First-principles data

[r2SCAN] ThFe2Ge2 (I4/mmm, tetragonal): largest atom-resolved magnetic moment = 2.61 μB, volume magnetization μ_0M = 0.00 T, absolute value of the spin polarization at E_F = 0.00 %, E(lowest non-FM order) − E(FM) = -11 meV per magnetic atom